Calculated properties

Task: estimate the r²SCAN result for CrRe3Fe2Al2 (Fmmm).
Answer: cell volume (Z = 4) 413.9 Å³

Task: estimate the PBEsol result for MgBePb2As4 (I-4).
Answer: cell volume (Z = 2) 412.7 Å³ and volume per atom 25.79 Å³

Task: estimate the r2SCAN+U+rVV10 result for PbMnBr6 (P-31m).
Answer: cell volume 265.3 Å³ and number of formula units Z 1

Task: estimate the SCAN result for GeSi2 (I-4m2).
Answer: cell volume 250.3 Å³ and number of atoms in the cell 12

Task: estimate the r2SCAN+rVV10 result for beta-tellurium(I) iodide.
Answer: cell volume 627.4 Å³ and number of formula units Z 8

Q: What does SevenNet-l3i5 (machine-learned potential) give for Li2AlGaO4 (Pc)?
A: The cell volume is 173.3 Å³, the number of formula units Z is 2 and the volume per atom is 10.83 Å³.

Task: estimate the r2SCAN+rVV10 result for Li2CoF4 (Cmmm).
Answer: cell volume 142.1 Å³ and number of formula units Z 2

Task: estimate the r²SCAN result for WRe2N (P3m1).
Answer: cell volume 100.0 Å³, number of atoms in the cell 8 and volume per atom 12.50 Å³

Task: estimate the PET-OMAD-S (machine-learned potential) result for BiInH6 (Fm-3m).
Answer: cell volume (32 atoms) 511.8 Å³ and volume per atom 15.99 Å³

Task: estimate the PET-OMAD-S (machine-learned potential) result for Nb2MoAl (P42/mmc).
Answer: cell volume (8 atoms) 129.8 Å³ and volume per atom 16.23 Å³

Task: estimate the SevenNet-l3i5 (machine-learned potential) result for beta1-Cu3Al (Fm-3m).
Answer: cell volume (Z = 4) 198.6 Å³

Task: estimate the PET-OMat-S (machine-learned potential) result for Cr2RhCu (P4/mmm).
Answer: cell volume (Z = 1) 49.06 Å³

Q: What does r²SCAN give for elemental tin (Sn) (Cmcm)?
A: The cell volume (24 atoms) is 914.9 Å³.

Task: estimate the PBEsol result for RbNbBr2Cl4 (P-1).
Answer: cell volume 235.7 Å³ and number of formula units Z 1

Q: What does r2SCAN+rVV10 give for TlHgBr3 (Pnma)?
A: The cell volume (20 atoms) is 611.4 Å³.

Q: What does LAK give for Y3Al2BN6 (P3m1)?
A: The cell volume is 166.7 Å³ and the number of atoms in the cell is 12.

Q: What does r2SCAN+U give for nickelous sulfate (NiSO4) (Cmcm)?
A: The cell volume is 257.0 Å³, the number of atoms in the cell is 24 and the volume per atom is 10.71 Å³.

Q: What does LDA give for thallium hexachlorostannate (Tl2SnCl6) (Fm-3m)?
A: The cell volume (Z = 4) is 902.9 Å³.

Q: What does r2SCAN+rVV10 give for HfZrI4 (Pmn21)?
A: The cell volume is 381.7 Å³, the number of formula units Z is 2 and the volume per atom is 31.81 Å³.

Q: What does PET-OMat-S (machine-learned potential) give for Sr2Co3O5 (Immm)?
A: The cell volume (20 atoms) is 262.7 Å³.

Task: estimate the r2SCAN+rVV10 result for Bi2Ge2S5 (P-3m1).
Answer: cell volume (9 atoms) 208.9 Å³

Q: What does r²SCAN give for Sr7Bi3O2 (I4/mmm)?
A: The cell volume (24 atoms) is 726.2 Å³.

Q: What does r2SCAN+U give for Sr4Cu2O7 (P21/c)?
A: The cell volume is 360.6 Å³ and the number of atoms in the cell is 26.

Q: What does PBEsol give for Au5Si3 (P4/mmm)?
A: The cell volume is 131.9 Å³ and the number of formula units Z is 1.